DFT results

Task: estimate the r2SCAN result for orthorhombic Ag4Al3Ca2 (No. 64).
Answer: 4d-projected electron count per Ag site in the occupied bands 9.8, occupied Ag 4d band center relative to the Fermi level -5.49 eV, 3p-projected electron count per Al site in the occupied bands 2.8 and occupied Al 3p band center relative to the Fermi level -2.73 eV

Task: estimate the r2SCAN result for monoclinic IrPt5Sc4 (No. 12).
Answer: 3d-projected electron count per Sc site in the occupied bands 1.8, occupied Sc 3d band center relative to the Fermi level -3.09 eV, 5d-projected electron count per Ir site in the occupied bands 8.1, occupied Ir 5d band center relative to the Fermi level -2.62 eV, 5d-projected electron count per Pt site in the occupied bands 9.0 and occupied Pt 5d band center relative to the Fermi level -3.57 eV

Q: What does r2SCAN+rVV10 give for monoclinic S2Se3Sr6Te (No. 12)?
A: The 5s-projected electron count per Te site in the occupied bands is 1.8, the VBM-referenced center of mass of the occupied Te 5s partial DOS is -9.59 eV, the 5p-projected electron count per Te site in the occupied bands is 5.5, the VBM-referenced center of mass of the occupied Te 5p partial DOS is -1.13 eV, the 4p-projected electron count per Se site in the occupied bands is 5.5 and the VBM-referenced center of mass of the occupied Se 4p partial DOS is -1.41 eV.

Task: estimate the r2SCAN result for monoclinic HO5Rb5Si (No. 12).
Answer: 4p-projected electron count per Rb site in the occupied bands 6.0, VBM-referenced center of mass of the occupied Rb 4p partial DOS -10.20 eV, 1s-projected electron count per H site in the occupied bands 0.3, VBM-referenced center of mass of the occupied H 1s partial DOS -5.20 eV, 3p-projected electron count per Si site in the occupied bands 0.9 and VBM-referenced center of mass of the occupied Si 3p partial DOS -2.89 eV

Q: What does r2SCAN give for BaOsH9 (P63/mmc)?
A: The 5p-projected electron count per Ba site in the occupied bands is 6.0, the occupied Ba 5p band center relative to the Fermi level is -14.83 eV, the 5d-projected electron count per Os site in the occupied bands is 6.9, the occupied Os 5d band center relative to the Fermi level is -6.77 eV, the 1s-projected electron count per H site in the occupied bands is 1.2 and the occupied H 1s band center relative to the Fermi level is -6.44 eV.

Task: estimate the r2SCAN result for trigonal K2LuO8RbV2 (No. 164).
Answer: 4f-projected electron count per Lu site in the occupied bands 14, VBM-referenced center of mass of the occupied Lu 4f partial DOS -1.37 eV, 3d-projected electron count per V site in the occupied bands 3.0, VBM-referenced center of mass of the occupied V 3d partial DOS -2.80 eV, 2p-projected electron count per O site in the occupied bands 4.9 and VBM-referenced center of mass of the occupied O 2p partial DOS -1.72 eV

Q: What does r2SCAN give for tetragonal AgBiMg2 (No. 123)?
A: The 4d-projected electron count per Ag site in the occupied bands is 9.9, the occupied Ag 4d band center relative to the Fermi level is -5.27 eV, the 6s-projected electron count per Bi site in the occupied bands is 1.9, the occupied Bi 6s band center relative to the Fermi level is -11.50 eV, the 6p-projected electron count per Bi site in the occupied bands is 4.5 and the occupied Bi 6p band center relative to the Fermi level is -3.36 eV.

Task: estimate the r2SCAN result for monoclinic CoRb3Rh2S6 (No. 12).
Answer: 4p-projected electron count per Rb site in the occupied bands 6.0, VBM-referenced center of mass of the occupied Rb 4p partial DOS -11.78 eV, 3d-projected electron count per Co site in the occupied bands 7.6, VBM-referenced center of mass of the occupied Co 3d partial DOS -1.40 eV, 4d-projected electron count per Rh site in the occupied bands 7.9 and VBM-referenced center of mass of the occupied Rh 4d partial DOS -2.32 eV

Task: estimate the r2SCAN result for trigonal AgAl2CaGa2 (No. 164).
Answer: 4d-projected electron count per Ag site in the occupied bands 9.8, occupied Ag 4d band center relative to the Fermi level -5.55 eV, 4s-projected electron count per Ga site in the occupied bands 1.2, occupied Ga 4s band center relative to the Fermi level -6.39 eV, 4p-projected electron count per Ga site in the occupied bands 2.6 and occupied Ga 4p band center relative to the Fermi level -2.94 eV

Q: What does r2SCAN+rVV10 give for monoclinic Bi3Te6Y (No. 11)?
A: The 4d-projected electron count per Y site in the occupied bands is 1.9, the 6s-projected electron count per Bi site in the occupied bands is 2.0, the VBM-referenced center of mass of the occupied Bi 6s partial DOS is -11.05 eV, the 6p-projected electron count per Bi site in the occupied bands is 2.6, the 5s-projected electron count per Te site in the occupied bands is 1.8 and the VBM-referenced center of mass of the occupied Te 5s partial DOS is -10.91 eV.

Task: estimate the r2SCAN+rVV10 result for Tl3Bi2ScTe6 (C2/m).
Answer: 6s-projected electron count per Tl site in the occupied bands 1.9, VBM-referenced center of mass of the occupied Tl 6s partial DOS -5.26 eV, 6p-projected electron count per Tl site in the occupied bands 1.1, 6s-projected electron count per Bi site in the occupied bands 2.0, VBM-referenced center of mass of the occupied Bi 6s partial DOS -11.12 eV and 6p-projected electron count per Bi site in the occupied bands 2.5

Task: estimate the r2SCAN result for tetragonal AlAsNi14 (No. 123).
Answer: 3d-projected electron count per Ni site in the occupied bands 8.8, occupied Ni 3d band center relative to the Fermi level -2.28 eV, 3p-projected electron count per Al site in the occupied bands 2.5, occupied Al 3p band center relative to the Fermi level -4.44 eV, 4s-projected electron count per As site in the occupied bands 1.7 and occupied As 4s band center relative to the Fermi level -12.72 eV

Task: estimate the r2SCAN+rVV10 result for monoclinic Br4CuHgK (No. 11).
Answer: 4p-projected electron count per Br site in the occupied bands 5.6 and VBM-referenced center of mass of the occupied Br 4p partial DOS -2.34 eV

Task: estimate the r2SCAN result for cubic CaFe4P12 (No. 204).
Answer: 3d-projected electron count per Fe site in the occupied bands 7.1, occupied Fe 3d band center relative to the Fermi level -1.56 eV, 3p-projected electron count per P site in the occupied bands 3.5 and occupied P 3p band center relative to the Fermi level -3.98 eV

Task: estimate the r2SCAN result for cubic MoNbVW (No. 216).
Answer: 4d-projected electron count per Mo site in the occupied bands 5.3 and occupied Mo 4d band center relative to the Fermi level -2.25 eV

Q: What does r2SCAN+rVV10 give for triclinic C13H21NO2 (No. 2)?
A: The 2p-projected electron count per C site in the occupied bands is 2.9, the VBM-referenced center of mass of the occupied C 2p partial DOS is -4.21 eV, the 1s-projected electron count per H site in the occupied bands is 0.7, the VBM-referenced center of mass of the occupied H 1s partial DOS is -5.01 eV, the 2p-projected electron count per O site in the occupied bands is 4.7 and the VBM-referenced center of mass of the occupied O 2p partial DOS is -2.44 eV.

Task: estimate the r2SCAN result for tetragonal Ag2Ge2Y (No. 139).
Answer: 4d-projected electron count per Y site in the occupied bands 2.1, occupied Y 4d band center relative to the Fermi level -2.68 eV, 4d-projected electron count per Ag site in the occupied bands 9.8, occupied Ag 4d band center relative to the Fermi level -5.58 eV, 4s-projected electron count per Ge site in the occupied bands 1.4 and occupied Ge 4s band center relative to the Fermi level -9.38 eV

Task: estimate the r2SCAN result for tetragonal Au6BaSb2 (No. 123).
Answer: 5p-projected electron count per Sb site in the occupied bands 3.9 and occupied Sb 5p band center relative to the Fermi level -3.54 eV

Q: What does r2SCAN give for LaAuCd2 (Cmcm)?
A: The 5d-projected electron count per La site in the occupied bands is 2.6, the occupied La 5d band center relative to the Fermi level is -2.29 eV, the 4f-projected electron count per La site in the occupied bands is 0.2, the occupied La 4f band center relative to the Fermi level is -1.71 eV, the 5d-projected electron count per Au site in the occupied bands is 9.6 and the occupied Au 5d band center relative to the Fermi level is -5.03 eV.

Task: estimate the r2SCAN result for tetragonal AlCuGeSe4 (No. 82).
Answer: 4p-projected electron count per Se site in the occupied bands 4.5 and VBM-referenced center of mass of the occupied Se 4p partial DOS -3.02 eV

Task: estimate the r2SCAN+rVV10 result for orthorhombic AgRb2Te4V (No. 70).
Answer: 4p-projected electron count per Rb site in the occupied bands 6.0, VBM-referenced center of mass of the occupied Rb 4p partial DOS -11.18 eV, 4d-projected electron count per Ag site in the occupied bands 9.8, VBM-referenced center of mass of the occupied Ag 4d partial DOS -4.26 eV, 3d-projected electron count per V site in the occupied bands 3.9 and VBM-referenced center of mass of the occupied V 3d partial DOS -1.89 eV

Task: estimate the r2SCAN result for tetragonal B2Ru5Sc2V (No. 127).
Answer: 3d-projected electron count per Sc site in the occupied bands 1.8, occupied Sc 3d band center relative to the Fermi level -2.17 eV, 3d-projected electron count per V site in the occupied bands 3.7, occupied V 3d band center relative to the Fermi level -2.25 eV, 4d-projected electron count per Ru site in the occupied bands 7.3 and occupied Ru 4d band center relative to the Fermi level -2.53 eV

Q: What does r2SCAN give for orthorhombic Lu2O5Ti (No. 63)?
A: The 2p-projected electron count per O site in the occupied bands is 4.9 and the VBM-referenced center of mass of the occupied O 2p partial DOS is -2.29 eV.

Q: What does r2SCAN+rVV10 give for triclinic Ra(OH)At·4H2O (No. 2)?
A: The 2p-projected electron count per O site in the occupied bands is 5.1, the VBM-referenced center of mass of the occupied O 2p partial DOS is -4.60 eV, the 1s-projected electron count per H site in the occupied bands is 0.4, the VBM-referenced center of mass of the occupied H 1s partial DOS is -7.52 eV, the 6p-projected electron count per At site in the occupied bands is 5.6 and the VBM-referenced center of mass of the occupied At 6p partial DOS is -0.75 eV.